Simulation summary

Calculations on germanium-site aluminum (AlGe) in orthorhombic ordered Sn0.75Ge0.25O2 (Immm) with r²SCAN with HSE06 band edges (remark: further charges may be stable) yield a number of singly occupied orbitals in the 0 charge state of 1 and a number of singly occupied orbitals in the -1 charge state of 0.00. Calculations on germanium-site aluminum (AlGe) in orthorhombic Mg2GeSiN4 (Pmn2_1) with r²SCAN with HSE06 band edges (remark: further charges may be stable) yield a number of singly occupied orbitals in the 0 charge state of 1 and a number of singly occupied orbitals in the -1 charge state of 0.00. With r²SCAN+rVV10 with HSE06 band edges, we obtain for a bismuth self-interstitial (Bi_{i}) in trigonal CaMg2Bi2 (P-3m1) (remark: further charges may be stable) a number of singly occupied orbitals in the +3 charge state of 0.00, a number of singly occupied orbitals in the +2 charge state of 1, a number of singly occupied orbitals in the +1 charge state of 0.00 and a number of singly occupied orbitals in the -1 charge state of 0.00. With r²SCAN with HSE06 band edges, we obtain for Cl on S's site in Cu10Te4S13 (Cm) (site 4b at 0.37 0.37 0.52) (remark: further charges may be stable) a number of singly occupied orbitals in the 0 charge state of 1 and a number of singly occupied orbitals in the -1 charge state of 0.00. With r²SCAN with HSE06 band edges, we obtain for oxygen-site fluorine (FO) in monoclinic Ta2O3(TeO3)2 (P2_1/c) (site 4e at 0.28 0.07 0.91) (remark: further charges may be stable) a number of singly occupied orbitals in the +1 charge state of 0.00, a number of singly occupied orbitals in the 0 charge state of 1 and a number of singly occupied orbitals in the -1 charge state of 0.00. With r²SCAN with HSE06 band edges, we obtain for Ce on Li's site in Li3BS3 (Pnma) (site 8d at 0.17 0.51 0.6) a number of singly occupied orbitals in the +2 charge state of 1, a number of singly occupied orbitals in the +1 charge state of 2 and a number of singly occupied orbitals in the 0 charge state of 3. Calculations on tungsten-site molybdenum (MoW) in orthorhombic WO3 (Pbcn) with r²SCAN with HSE06 band edges yield a number of singly occupied orbitals in the +3 charge state of 1, a number of singly occupied orbitals in the +2 charge state of 0.00 and a number of singly occupied orbitals in the 0 charge state of 0.00. With r²SCAN+rVV10 with HSE06 band edges, we obtain for sulfur-site fluorine (FS) in rhombohedral PtS2 (R-3m) a number of singly occupied orbitals in the +1 charge state of 0.00 and a number of singly occupied orbitals in the 0 charge state of 1.